First-principles data

Task: estimate the HSE06 result for Na2Mn3O7 (P-1, #2).
Answer: calculated direct gap E_g^dir 3.48 eV

Task: estimate the DD-RSH-CAM result for antisite Se on the Zn sublattice in Zn3SeS2 (Cc, #9) (Wyckoff site 4a, x = 0.02, y = 0.41, z = 0.01).
Answer: (2+/+) charge transition level above the VBM 0.54 eV, (2+/+) charge transition level below the CBM 3.11 eV, (+/0) charge transition level above the VBM 1.18 eV, (+/0) charge transition level below the CBM 2.47 eV, (0/-) charge transition level above the VBM 2.44 eV and (0/-) charge transition level below the CBM 1.21 eV

Q: What does r2SCAN give for WO3 (P-421m)?
A: The bulk modulus (K) is 161 GPa.
Experimentally, WO3 (P21/c) has a bulk modulus of 27 GPa.

Q: What does MS1 give for an Ag dopant on a Mg site in chalcopyrite MgGeP2 (1/10 substitution)?
A: The net spin magnetization integrated over the cell is 0.998 Bohr magnetons and the largest on-site spin moment is 0.153 Bohr magnetons.

Q: What does r2SCAN with HSE06 band edges give for a Zn vacancy defect in Ba3ZnNb2O9 (P-3m1, #164)?
A: The (4+/3+) charge transition level below the CBM is 3.58 eV.

Task: estimate the r2SCAN result for a chemically disordered alloy of In0.883Al0.117N (P6_3mc, #186).
Answer: E_f -0.3 eV per atom

Task: estimate the r2SCAN result for A15 W.
Answer: mass density 18.97 g/cm³, signed distance to the hull of all other phases (positive above) 112 meV/atom, cohesive energy (E_coh) 7.87 eV per atom and Fermi-level density of states 0.30 per eV per atom
Experimentally, it has a density of 19 g/cm³ (β (A15)). Experimentally, W (Im-3m) has a cohesive energy of 8.66 eV per atom (at 0 K).

Q: What does HSE06+SOC give for PtSnS (Pca21)?
A: The intrinsic S_aa(600 K) is -578 uV/K, the intrinsic S_aa(900 K) is -353 uV/K, the undoped thermopower at 600 K with ∇T along b is 97 uV/K, the undoped thermopower at 900 K with ∇T along b is 86 uV/K, the intrinsic Seebeck coefficient along the c axis at 600 K is -522 uV/K and the intrinsic Seebeck coefficient along the c axis at 900 K is -334 uV/K.

Q: What does r2SCAN give for VCrRhIr (Pmmm, #47)?
A: The largest local spin moment inside an integration sphere is 2.65 Bohr magnetons.

Q: What does r2SCAN+SOC give for hole carriers in Al5P3S3 (Pmm2, #25)?
A: The Seebeck coefficient at 600 K and a carrier concentration of 1e+18 cm⁻³ is 686 uV/K, the Seebeck coefficient at 600 K and a carrier concentration of 1e+19 cm⁻³ is 488 uV/K, the Seebeck coefficient at 600 K and a carrier concentration of 1e+20 cm⁻³ is 289 uV/K and the Seebeck coefficient at 600 K and a carrier concentration of 1e+21 cm⁻³ is 83 uV/K.

Q: What does r2SCAN give for ScCoC2 (P4/nmm, #129)?
A: The real part of the dielectric constant at a wavelength of 633 nm is -0.86 and the imaginary part of the relative permittivity at 633 nm is 19.

Task: estimate the r2SCAN+rVV10 with HSE06 band edges result for an Er dopant on a Cd site in Ag2CdGeTeSe3 (Cm, #8) (in the growth limit that most favours this defect).
Answer: midgap formation energy 1.32 eV

Task: estimate the r2SCAN result for Zn5Ga12Al2 (C2/m, #12).
Answer: electronic DOS at the Fermi energy 0.30 per eV per atom

Q: What does r2SCAN+U+rVV10 give for Ag2CoBr4 (I-42m, #121)?
A: The avg. Bader charge (Ag) is 0.52 e, the avg. Bader charge (Co) is 1.08 e and the avg. Bader charge (Br) is -0.53 e.

Task: estimate the r2SCAN result for amorphous Fe77B12Zr11 (remark: a learned potential made the glass).
Answer: harmonic vibrational heat capacity per unit mass at 500 K 0.440 J/g·K and harmonic vibrational heat capacity per unit mass at 600 K 0.445 J/g·K

Task: estimate the r2SCAN with HSE06 band edges result for VPt2 on GaSb(110) (remark: this method failed its lab check).
Answer: n-type Schottky barrier 0.51 eV and p-type Schottky barrier 0.02 eV